Computed values

According to r2SCAN, the (112) surface of scheelite-type lutetium orthovanadate (O termination above 2 O) has an E_surf of 1.06 J/m².

At the r2SCAN level, V₆MnAl (space group Amm2) shows a paramagnetic Curie temperature θ_p of -991 K.

In experiments on Cu3VS4 (P-43m), the density is 4 g/cm³ (sulvanite, specific gravity) and a = 5.37 Å (cubic, primitive cell). According to r2SCAN, Cu₃VS₄ (space group P4̄3m) has a mass per unit volume of 4.332 g/cm3, an average nearest-neighbour interatomic distance of 2.228 Å, an a of 5.214 Å and an avg. NN distance at the V site (4 neighbors) of 2.199 Å.

According to r2SCAN, LaMgGa4 (space group P6/mmm) has a product of resistivity and electron mean free path along the least favourable axis of 48.0 ×10⁻¹⁶ Ω m².